Computed values

When CdGa₂Se₂Te₂ (space group C2) is calculated with PET-OMAD-S (machine-learned potential), the unit-cell volume (Z = 2) is 396.7 Å³ and the volume per atom is 28.34 Å³.